Computed values

- C14 ScMn2 (P63/mmc): revTPSS (remark: in its own antiferromagnetic order) net magnetic moment μ 0.00 μ_B/atom
- chalcopyrite AgGaS2 (I-42d): HSE06+D3 theoretical smallest direct gap 2.36 eV [lab value: band gap 2.73 eV (direct)]
- Cs₂KSc₃F₁₂ (R3̄m): r2SCAN meta-GGA average electron effective mass 5.00 m_e
- Ba(N3)2 (P21/m): r2SCAN meta-GGA volume per atom 16.2 Å^3/atom
- CrSb₃(PO₄)₆ (R3): r2SCAN+U (remark: the magnetic order is undecided) maximum local magnetic moment 2.43 μB, magnetic polarization J 0.08 T, lowest energy among non-FM spin configurations, referenced to FM 0.0 meV per magnetic atom
- ordered Li₂Hf₀.₅Ti₀.₅O₃ (C2): r2SCAN meta-GGA effective mass of conduction electrons along a direction inclined 15° to the reciprocal lattice vector a* 2.3 m_e, effective mass of electrons along the crystallographic b axis 2.5 m_e, me* at 15° from c 3.4 m_e
- Zr₆GaP₂ (P6̄2m), +1.5% equibiaxial strain in (0001): HSE06 hybrid DFT volume per atom 19.5 Å^3/atom
- Ca₂Bi₂Se₅ (P3̄m1), native Se interstitial, at the defect's most favorable μ limit: r2SCAN+rVV10 with HSE06 band edges formation energy with the Fermi level at midgap 1.50 eV
- vanadyl phosphate (C2/c): r2SCAN shifted to the HSE06 gap theoretical energy difference ΔE (absorption onset minus band gap) 0.29 eV, absorption threshold for vertical transitions at α = 10 μm⁻¹ 2.83 eV, α_direct at λ = 589 nm 0.00 per μm, ideal PCE at 0.5 μm absorber thickness (direct transitions only) 9.6 %
- Ba₅In₄Sb₆ (Pmmn): r2SCAN+rVV10 average electron effective mass 0.44 m_e
- Re₃Fe₂Si₃(112̄0) slab (P6₃/mcm): r2SCAN meta-GGA WF 4.78 eV
- Ca₄MgO₅ (C2/m): G₀W₀@r2SCAN smallest vertical quasi-particle gap at the G₀W₀ level with an r²SCAN reference 6.88 eV, difference between the direct and fundamental band gaps (G0W0 from r2SCAN) 0.09 eV